DFT results

ZnHfMg14 (space group P-6m2, #187) | DFT-r2SCAN | intensity reflection coefficient at 450 nm 79 % | intensity reflection coefficient at 550 nm 79 % | intensity reflection coefficient at 633 nm 80 % | intensity reflection coefficient at 650 nm 80 %
GdRb2F6 (space group P-62m, #189) | DFT-r2SCAN | intensity reflection coefficient at 450 nm 3 % | intensity reflection coefficient at 550 nm 2 % | intensity reflection coefficient at 633 nm 1 % | intensity reflection coefficient at 650 nm 1 %
Ir2CeGe2 (space group P4/nmm, #129) | DFT-r2SCAN | intensity reflection coefficient at 450 nm 47 % | intensity reflection coefficient at 550 nm 52 % | intensity reflection coefficient at 633 nm 51 % | intensity reflection coefficient at 650 nm 50 %
AuV7 (space group Pm-3, #200) | DFT-r2SCAN | intensity reflection coefficient at 450 nm 58 % | intensity reflection coefficient at 550 nm 61 % | intensity reflection coefficient at 633 nm 66 % | intensity reflection coefficient at 650 nm 67 %
full-Heusler SnCaLi2 | DFT-r2SCAN | intensity reflection coefficient at 450 nm 46 % | intensity reflection coefficient at 550 nm 44 % | intensity reflection coefficient at 633 nm 41 % | intensity reflection coefficient at 650 nm 41 %
Ga3Cu2La2 (space group Cmcm, #63) | DFT-r2SCAN | intensity reflection coefficient at 450 nm 52 % | intensity reflection coefficient at 550 nm 51 % | intensity reflection coefficient at 633 nm 53 % | intensity reflection coefficient at 650 nm 53 %
AlPd8Ge2 (space group Immm, #71) | DFT-r2SCAN | intensity reflection coefficient at 450 nm 58 % | intensity reflection coefficient at 550 nm 60 % | intensity reflection coefficient at 633 nm 62 % | intensity reflection coefficient at 650 nm 62 %
Zn2MgCa2 (space group Cmmm, #65) | DFT-r2SCAN | intensity reflection coefficient at 450 nm 58 % | intensity reflection coefficient at 550 nm 70 % | intensity reflection coefficient at 633 nm 69 % | intensity reflection coefficient at 650 nm 70 %
Sn3Ce (space group Pm-3m, #221) | DFT-r2SCAN | intensity reflection coefficient at 450 nm 65 % | intensity reflection coefficient at 550 nm 70 % | intensity reflection coefficient at 633 nm 70 % | intensity reflection coefficient at 650 nm 70 %
Cu2Ni7Sc3 (space group R-3m, #166) | DFT-r2SCAN | intensity reflection coefficient at 450 nm 57 % | intensity reflection coefficient at 550 nm 63 % | intensity reflection coefficient at 633 nm 66 % | intensity reflection coefficient at 650 nm 66 %
Zr6GeAs3P2 (space group C2/m, #12) | DFT-r2SCAN | intensity reflection coefficient at 450 nm 47 % | intensity reflection coefficient at 550 nm 44 % | intensity reflection coefficient at 633 nm 45 % | intensity reflection coefficient at 650 nm 46 %
RbAu2Pb2 (space group C2/m) | DFT-r2SCAN | intensity reflection coefficient at 450 nm 48 % | intensity reflection coefficient at 550 nm 46 % | intensity reflection coefficient at 633 nm 50 % | intensity reflection coefficient at 650 nm 50 %